Simulation summary

r2SCAN predicts that Cd5 Cu1 Pd2 (#65) has a conventional cell volume of 279.7 Å³ and a number of formula units Z of 2.